Calculated properties

Al2SeTh2 [R-3m] by r²SCAN+rVV10 → interband ε2 at 3 eV 9.9, interband ε2 at 5 eV 11
La3Ru2Ga9 [Immm] by r2SCAN meta-GGA → interband ε2 at 3 eV 16, interband ε2 at 5 eV 11
Cu6ScZn6 [Immm] by r2SCAN meta-GGA → interband ε2 at 0.5 eV 167, interband ε2 at 0.75 eV 85, interband ε2 at 1 eV 51, interband ε2 at 1.25 eV 27, interband ε2 at 1.5 eV 19, interband ε2 at 2 eV 12
η-Ni3Ti by r2SCAN meta-GGA → interband ε2 at 3 eV 21, interband ε2 at 5 eV 7.4